r2SCAN meta-GGA gives HfZrAu [P4/mmm, No. 123] a η of the EFG at Hf of 0.00, a principal component of the electric field gradient at the zirconium site of 0.09 ×10²¹ V/m² and a η of the EFG at Zr of 0.00.
r2SCAN meta-GGA predicts that Sr4Pt2Au [R-3m, No. 166] has an absorption cross section per particle volume (C_abs/V) for a small sphere immersed in water, 400 to 700 nm of 25 μm²/μm³ and an absorption cross section per particle volume (C_abs/V) for a small sphere immersed in water, 700 to 1350 nm of 9.4 μm²/μm³.
r2SCAN meta-GGA gives Ac2OsO6 [P2_1/c, No. 14] a maximum spin moment within an atomic sphere of 0.81 Bohr magnetons, a mean spin splitting ⟨ΔEs⟩ of the filled bands (topmost 1 eV) of 0.015 eV and an avg. spin splitting (CBM to CBM + 1 eV) of 0.009 eV.
DFT (PBEsol) gives MoZn2Al [P4/mmm, No. 123] (+1.5% shear strain between [100] and [001]) a lowest zone-centre optic mode frequency (negative when imaginary) of 168.9 cm⁻¹.
r2SCAN+rVV10 predicts that LiCuI2 [I-42d] has an atomic volume of 29.1 Å3/atom.
r2SCAN meta-GGA predicts that Cr2Ni3B6 [Amm2, No. 38] has a density of states at the Fermi energy of 0.47 per eV per atom.
HSE06 with spin-orbit coupling predicts that BiCuTe2 [Pnma, No. 62] has a HSE06 band gap including spin–orbit coupling of 0.40 eV and an E_inv (HSE06, negative for inverted bands) of 0.76 eV.
r2SCAN meta-GGA gives MgIn2TiO6 [R3, No. 146] a √⟨u_c²⟩ of Mg at 298 K of 0.078 Å, an rms displacement of Mg perpendicular to c at 298 K of 0.071 Å, a √⟨u_c²⟩ of In at 298 K of 0.070 Å, an rms displacement of In perpendicular to c at 298 K of 0.064 Å, a √⟨u_c²⟩ of Ti at 298 K of 0.066 Å and an rms displacement of Ti perpendicular to c at 298 K of 0.064 Å.
r2SCAN+U predicts that Mn3O5 [P-1, No. 2] has a spontaneous magnetization of 1.55 T and a spin polarisation P(EF) of 100 %.
r2SCAN meta-GGA predicts that Cu2PS4 [I-42m, No. 121] has an average DOS within approximately ±0.2 eV of the Fermi level of 0.943 states/eV per atom.
r2SCAN+rVV10 gives amorphous hafnium titanium tantalum zirconium oxide (Hf0.54Ti0.22Ta0.13Zr0.11O2.065) (remark: a learned potential made the glass; this method failed its lab check; its conductivities tend to be low) an Allen-Feldman thermal conductivity at room temperature of 0.875 W m-1 K-1 and a thermal diffusivity α at room temperature of 0.341 mm²/s.
r2SCAN meta-GGA predicts that RbCeO(AsO4) [C2/c, No. 15] has a VB1–VB2 splitting of 0.28 eV.
r2SCAN meta-GGA predicts that SrNiCuIn [R3m, No. 160] has a L* (CIELAB colour) of 75, a CIE a* of 7, a CIELAB b* (+ yellow, − blue) of 0.00 and a chroma (C*ab) of 7.
v2-sregTM gives SmFe2C2 [I4/mmm, No. 139] (+1.5% biaxial strain in the (100) plane) an average DOS within approximately ±0.2 eV of the Fermi level of 1.136 states/eV per atom, a DOS spin polarization near EF of 56.80 % and a largest local magnetic moment (spin contribution) of 5.344 Bohr magnetons.
r2SCAN meta-GGA predicts that Mg6ZnGa5 [Cmmm] has a hyperbolic bandwidth of 0.00 eV and an average interband dielectric loss factor ε″ over the 800–2500 nm band of 28.
r2SCAN shifted to the HSE06 gap predicts that Ba3H5I [Cmcm, No. 63] has a refractive index n (λ → ∞) of 2.00, an ε∞ of 4.00, a n(589 nm) of 2.08, a long-wavelength birefringence of 0.010, a refractive-index anisotropy at 589 nm of 0.016 and an Abbe number of 18.